First-principles data

Ag3In3SnS8 (#166)
functional: r2SCAN shifted to the HSE06 gap
long-wavelength refractive index: 2.83
clamped-ion dielectric permittivity ε(∞): 8.04
real part of the complex refractive index at 589 nm: 3.03
static electronic birefringence: 0.003
birefringence value (Δn) at λ = 589 nm: 0.034
photon energy hν at the 1 per micron onset of direct absorption: 1.14 eV

Mg2ZnAsN (#123)
functional: r2SCAN shifted to the HSE06 gap
long-wavelength refractive index: 3.28
clamped-ion dielectric permittivity ε(∞): 10.8
real part of the complex refractive index at 589 nm: 3.59
static electronic birefringence: 0.242
birefringence value (Δn) at λ = 589 nm: 0.135
photon energy hν at the 1 per micron onset of direct absorption: 1.03 eV